{"formula": "AgBa₂GeSi₂", "sg": "Fmmm, no. 69", "xc": "r²SCAN", "energy above hull [meV/atom]": 4, "cohesive energy [eV/atom]": 3.91, "states at Fermi level [per eV per atom]": 0.17, "unenhanced Sommerfeld coefficient [mJ/(mol K²)]": 2.40, "density [g/cm³]": 5.21}
{"formula": "Ta2CrMn2Re", "sg": "C2/m", "xc": "PBEsol+DMFT", "electronic heat capacity coefficient γ [mJ/(mol K²)]": 51.978}
{"formula": "SZnZr₃", "sg": "Cmcm, no. 63", "xc": "r²SCAN", "energy above hull [meV/atom]": 8, "cohesive energy [eV/atom]": 5.18, "states at Fermi level [per eV per atom]": 0.86, "unenhanced Sommerfeld coefficient [mJ/(mol K²)]": 10.10, "density [g/cm³]": 6.26}
{"formula": "In₄Rh", "sg": "P4/mmm, no. 123", "xc": "PBEsol+DMFT", "electronic heat capacity coefficient γ [mJ/(mol K²)]": 7.130}
{"formula": "C₅NbSi₄", "sg": "I-4m2, no. 119", "xc": "PBEsol+DMFT", "electronic heat capacity coefficient γ [mJ/(mol K²)]": 6.17}
{"formula": "Ca2YIn3", "sg": "P4/mmm", "xc": "r²SCAN", "energy above hull [meV/atom]": 7, "cohesive energy [eV/atom]": 3.17, "states at Fermi level [per eV per atom]": 0.39, "unenhanced Sommerfeld coefficient [mJ/(mol K²)]": 5.58, "density [g/cm³]": 5.14}
{"formula": "CdIn₂Ni₉", "sg": "P-3m1, no. 164", "xc": "PBEsol+DMFT", "electronic heat capacity coefficient γ [mJ/(mol K²)]": 103.51}
{"formula": "Co₂In₄SnZr₄", "sg": "P2/m, no. 10", "xc": "r²SCAN", "energy above hull [meV/atom]": 22, "cohesive energy [eV/atom]": 4.51, "states at Fermi level [per eV per atom]": 0.28, "unenhanced Sommerfeld coefficient [mJ/(mol K²)]": 7.3, "density [g/cm³]": 7.88, "formation energy with spin-orbit coupling [eV/atom]": -0.412}